Simulation summary

| crystal | symmetry | system | method | lattice thermal conductivity κL in the a direction [W m⁻¹ K⁻¹] | lattice thermal conductivity along the b axis [W m⁻¹ K⁻¹] | c-axis lattice thermal conductivity [W m⁻¹ K⁻¹] |
|---|---|---|---|---|---|---|
| orthorhombic Sm₂SiO₄Se | #57 | at a temperature of 300 K | r2SCAN | 2.5 | 3.6 | 2.2 |